We ran DFT (LDA) on Mn2FeGa in F-43m (remark: doubtful; another spin order may be lower) and found that its magnetic moment is 1.10 μB/formula unit.
We ran DFT-r2SCAN on SmBe2Si2 in I4/mmm (remark: 4f moments left out) and found that its magnetic moment is 0.00 μB/formula unit.
We ran r2SCAN+rVV10 on NiZr2S4 in Cm and found that its net moment is 0.00 μB/formula unit.
When Sr2RhSe3F in Pc is calculated with DFT-r2SCAN, the magnetic moment is 0.00 μB/formula unit.
When K2CuV2O8 in P21 is calculated with r2SCAN+U (remark: the magnetic order is undecided), the total spin moment is 1.00 μB per formula unit.
We ran DFT-r2SCAN on Mn2BiAsO6 in Cmc21 and found that its M_tot per f.u. is 0.00 Bohr magnetons.
When Y7HfSi8O28 in P1 is calculated with DFT-r2SCAN (remark: the magnetic order is undecided), the total magnetic moment is 1.00 μB per formula unit.
We ran DFT-r2SCAN on Ca4Ir6O19 in I23 and found that its total magnetic moment is 0.00 μB/formula unit.